Computed values

When NiB [Cmcm] is calculated with HSEsol, the conventional cell volume is 61.31 Å³ and the number of formula units Z is 4.
When Ba2CaS3 [P-3m1] is calculated with PET-OMAD-S (machine-learned potential), the conventional cell volume is 171.0 Å³ and the number of atoms in the cell is 6.
When LiInSe2 [P-4m2] is calculated with r2SCAN, the conventional cell volume is 104.3 Å³, the number of formula units Z is 1 and the volume per atom is 26.07 Å³.
When Pb2O3 [R-3] is calculated with r2SCANh, the conventional cell volume (hexagonal axes, 30 atoms) is 542.1 Å³.
When CdPdNiIn [F-43m] is calculated with PBEsol, the conventional cell volume is 252.9 Å³ and the number of atoms in the cell is 16.
When BaAcBS4 [P21/m] is calculated with r2SCAN, the conventional cell volume is 339.6 Å³ and the number of formula units Z is 2.
When Co3Sn2Sb [P4/mmm] is calculated with PET-OMat-S (machine-learned potential), the conventional cell volume (Z = 1) is 96.04 Å³.
When rutile HfO2 [P4_2/mnm] is calculated with PBE, the conventional cell volume (6 atoms) is 76.63 Å³ and the volume per atom is 12.77 Å³.
When LaCuZn [Pnma] is calculated with r2SCAN, the conventional cell volume is 250.0 Å³ and the number of formula units Z is 4.
We ran CHGNet 0.3.0 (machine-learned potential) on Sn2MnReO6 [Fm-3m] and found that its conventional cell volume is 545.4 Å³ and its number of formula units Z is 4.
When 1T-ZrS2 [P-3m1] is calculated with revPBE (remark: it relaxed far from the starting structure), the conventional cell volume is 100.9 Å³ and the number of atoms in the cell is 3.
We ran r2SCAN on Sc4AsSe3 [R-3m] and found that its conventional cell volume (hexagonal axes, 48 atoms) is 993.1 Å³ and its volume per atom is 20.69 Å³.
When ScMo2Al4 [I4/mmm] is calculated with r2SCAN, the conventional cell volume (14 atoms) is 231.0 Å³ and the volume per atom is 16.50 Å³.
We ran r2SCAN on Sc2Al [P-62c] and found that its conventional cell volume (18 atoms) is 391.7 Å³.
When Zn2NCl [Pna2_1] is calculated with PBE, the conventional cell volume (16 atoms) is 285.4 Å³.
When AlCo2Cu5 [C2/m] is calculated with PET-OMat-S (machine-learned potential), the conventional cell volume is 187.9 Å³ and the number of formula units Z is 2.
When Au4In [I4/m] is calculated with PBEsol, the conventional cell volume is 177.1 Å³ and the number of formula units Z is 2.
When NbSeTe [P6_3mc] is calculated with rev-vdW-DF2, the conventional cell volume (Z = 2) is 147.0 Å³.
We ran rVV10+SOC on La2Ru2Ir2AsP3 [C2] and found that its conventional cell volume is 379.1 Å³ and its number of formula units Z is 2.
We ran PET-OMat-S (machine-learned potential) on TaNiSi2 [Pmn21] and found that its conventional cell volume is 107.2 Å³, its number of atoms in the cell is 8 and its volume per atom is 13.40 Å³.
We ran r2SCAN on ScCo2Sb [Fm-3m] and found that its conventional cell volume (16 atoms) is 236.2 Å³.
We ran SevenNet-0 (machine-learned potential) on CsCdHgGaSe4 [C2] and found that its conventional cell volume is 530.6 Å³ and its number of formula units Z is 2.
When CdS [P6_3/mmc] is calculated with r2SCAN+rVV10, the conventional cell volume (8 atoms) is 161.7 Å³.
We ran r2SCAN on UAl3Si [Cmmm] and found that its conventional cell volume (Z = 4) is 359.8 Å³ and its volume per atom is 17.99 Å³.